Simulation summary

crystal; space group; functional; remark; result
TlAlS2; I-4m2; r2SCAN+rVV10; -; unit cell volume (Z = 2) 182.1 Å³
trigonal As2 Cu2 Y1; P-3m1; PET-OMat-S (machine-learned potential); -; unit cell volume (Z = 1) 94.00 Å³
tetragonal Li1 Na1 S1; P4/nmm; r2SCAN meta-GGA; -; volume of the conventional unit cell (6 atoms) 104.2 Å³
SnSSe; R3m; PET-OMat-S (machine-learned potential); -; "cell volume V (hexagonal axes, 36 atoms) 937.9 Å³; volume per atom 26.05 Å³"
trigonal S2 Te2 W1 Zr1; P3m1; rev-vdW-DF2; -; "unit cell volume 143.5 Å³; number of atoms in the cell 6"
triclinic B1 Ba1 Se3; P1; r2SCAN meta-GGA; -; "volume of the conventional unit cell 294.7 Å³; number of atoms in the cell 10"
triclinic Bi1 O5 Tc1; P-1; r2SCAN+rVV10; -; unit cell volume (28 atoms) 477.4 Å³
tetragonal Ge2 Ta1 V2 Zr1; P4mm; LAK; -; volume of the unit cell (Z = 1) 99.15 Å³
hexagonal Ge1 Pt2 Si2; P6_3/mmc; HSE06 hybrid DFT; -; "volume of the unit cell (10 atoms) 162.9 Å³; volume per atom 16.29 Å³"
hexagonal Hg1 S1 Se1 Zn1; P6_3mc; r2SCAN meta-GGA; -; "unit-cell volume 194.7 Å³; number of formula units Z 2"
ilmenite-type manganese metagermanate; -; SevenNet-l3i5 (machine-learned potential); -; "unit-cell volume (hexagonal axes, 30 atoms) 327.4 Å³; volume per atom 10.91 Å³"
tetragonal Nb1 O4 Zr1; P-4m2; GGA-PBEsol; -; "cell volume 64.07 Å³; number of atoms in the cell 6"
Cd6SeTe3S2; C2; PET-MAD-S 1.6 (machine-learned potential); -; unit-cell volume (24 atoms) 592.5 Å³
orthorhombic Ag3 Au5 Sn1; Imm2; HSE06 hybrid DFT; -; conventional cell volume (Z = 2) 327.1 Å³
C16H12N8Se2; P-1; HSE06+D3(BJ); doubtful: the cell isn't fully relaxed; "cell volume 397.6 Å³; number of atoms in the cell 38; volume per atom 10.46 Å³"
trigonal Ag1 Al1 P2 Se6; P312; r2SCAN+rVV10; -; "conventional cell volume 239.0 Å³; number of atoms in the cell 10"
orthorhombic Sb1 Se1 Sn1; Pmn2_1; GGA-PBEsol; -; unit cell volume (Z = 2) 180.7 Å³
D8m pentamolybdenum trisilicide; -; r2SCAN meta-GGA; -; "unit cell volume (Z = 4) 455.0 Å³; volume per atom 14.22 Å³"
orthorhombic C4 Re1 W3; Pmm2; r2SCAN meta-GGA; -; "conventional cell volume 82.24 Å³; number of atoms in the cell 8"
CsCe2AgS5; I4/mcm; r2SCAN+rVV10; -; cell volume (36 atoms) 882.7 Å³
Pd4CuAl; C2/m; r2SCAN meta-GGA; -; "unit cell volume 168.2 Å³; number of formula units Z 2"
cubic Ga1 Ni1 Rh1 Zr1; F-43m; HSE06 hybrid DFT; -; "unit cell volume 237.6 Å³; number of atoms in the cell 16"
orthorhombic Al1 As6 Ga3 In2; Pmm2; PET-MAD-S 1.6 (machine-learned potential); -; "volume of the conventional unit cell 295.5 Å³; number of atoms in the cell 12; volume per atom 24.63 Å³"
AlB2-type TaB2; P6/mmm; GGA-PBEsol; -; "unit cell volume 27.15 Å³; number of formula units Z 1"